DFT results

formula	space group	functional	remark	result
AlGa3PSb3	Cm, monoclinic	r2SCAN+D4	-	unit cell volume (16 atoms) 420.6 Å³
TiMoGe	P3m1	DFT (PBEsol)	-	unit cell volume 48.43 Å³; number of formula units Z 1
Al2Ir3Ti3	R3m, rhombohedral	r2SCAN meta-GGA	-	unit cell volume (hexagonal axes) 349.7 Å³; number of atoms in the cell 24; volume per atom 14.57 Å³
CaNi2GeSi	P4/nmm	MS1	-	unit cell volume (Z = 2) 155.7 Å³
WTaO4	P-6m2	PBE+D3(BJ)	-	unit cell volume 71.91 Å³; number of atoms in the cell 6
PbCr2SiO6	P4mm	rev-vdW-DF2	-	unit cell volume 123.9 Å³; number of atoms in the cell 10
rock-salt silver chloride	-	DFT (PBE)	-	unit cell volume (8 atoms) 176.1 Å³
CoAsS	Pca21	r2SCAN+rVV10	-	unit cell volume 170.3 Å³; number of formula units Z 4; volume per atom 14.19 Å³
half-Heusler LaPtBi	F-43m	HISS+SOC	-	unit cell volume (12 atoms) 329.0 Å³
OsBa2H6	Fm-3m, cubic	r2SCAN meta-GGA	-	unit cell volume 522.7 Å³; number of atoms in the cell 36
ZnCuEu2	R3m, rhombohedral	optPBE-vdW	-	unit cell volume (hexagonal axes, Z = 3) 343.6 Å³
HgRuPBi	R3m, rhombohedral	DFT (PBE)	-	unit cell volume (hexagonal axes) 267.4 Å³; number of atoms in the cell 12; volume per atom 22.28 Å³
double hexagonal close-packed iron	-	DFT (PBEsol)	doubtful	unit cell volume (4 atoms) 39.34 Å³
BiZnCa	C2/m, monoclinic	r2SCAN+rVV10	-	unit cell volume 331.1 Å³; number of formula units Z 4
InIrLi2	F-43m, cubic	r2SCAN meta-GGA	-	unit cell volume 245.6 Å³; number of formula units Z 4; volume per atom 15.35 Å³
Cs4Ta3Ni3As6	C222	r2SCAN+rVV10	-	unit cell volume (32 atoms) 1195 Å³; volume per atom 37.35 Å³
Ge2Te2Se	Cmc21, orthorhombic	DFT (PBEsol)	-	unit cell volume 506.6 Å³; number of atoms in the cell 20; volume per atom 25.33 Å³
KAuC2	P42/mmc	HSE06 hybrid DFT	-	unit cell volume (8 atoms) 208.6 Å³
SiSn	P63mc, hexagonal	GFN1-xTB (tight binding)	-	unit cell volume 109.9 Å³; number of atoms in the cell 4
beta-mercury sulfide	F-43m, cubic	HSE06+D3	-	unit cell volume 199.4 Å³; number of formula units Z 4; volume per atom 24.93 Å³
Rb4STe	R-3m, rhombohedral	DFT-LDA	-	unit cell volume (hexagonal axes) 742.0 Å³; number of atoms in the cell 18; volume per atom 41.22 Å³
PtPd2LaSi	I4mm, tetragonal	r2SCAN meta-GGA	-	unit cell volume (10 atoms) 187.2 Å³; volume per atom 18.72 Å³
K3VO8	I-42m	r2SCAN meta-GGA	-	unit cell volume (Z = 2) 341.1 Å³
NiCl2 (nickel chloride)	R-3m, rhombohedral	DFT (PBE)	-	unit cell volume (hexagonal axes) 211.5 Å³; number of formula units Z 3
HfZr2TiN4	P3m1	PET-MAD-S 1.6 (machine-learned potential)	-	unit cell volume 90.31 Å³; number of atoms in the cell 8; volume per atom 11.29 Å³
ThNaTeF3	P3m1, trigonal	r2SCAN meta-GGA	-	unit cell volume (Z = 1) 112.9 Å³
CrOBr (chromium oxybromide)	Pmmn, orthorhombic	r2SCAN+rVV10	-	unit cell volume (6 atoms) 103.9 Å³; volume per atom 17.31 Å³
Cu2OF2	C2/c, monoclinic	r2SCAN+U+rVV10	-	unit cell volume (Z = 4) 219.6 Å³
Nb2TiN3	P63/mmc, hexagonal	DFT (PBEsol)	-	unit cell volume (12 atoms) 120.9 Å³
rock-salt scandium nitride	Fm-3m, cubic	AM05	-	unit cell volume 89.35 Å³; number of formula units Z 4; volume per atom 11.17 Å³
VBiPb2O6	P4/mmm, tetragonal	SevenNet-0 (machine-learned potential)	not the ground state	unit cell volume (10 atoms) 145.9 Å³; volume per atom 14.59 Å³
GeN2I2	C2/m, monoclinic	r2SCAN+rVV10	-	unit cell volume (Z = 2) 310.1 Å³